DFT results

| formula | space group | case | method | calculated photodiode Eg [eV] |
|---|---|---|---|---|
| ZrGeTe4 | Cmc21 | wavelength: 620, thickness: 100, diameter: 5, bias: 1.2, gap: HSE06, bands: hse06 | HSE06, with r2SCAN's spin-orbit correction | 0.65 |
| orthorhombic BaSi2 | Pnma, #62 | - | HSE06, with r2SCAN's spin-orbit correction | 1.28 |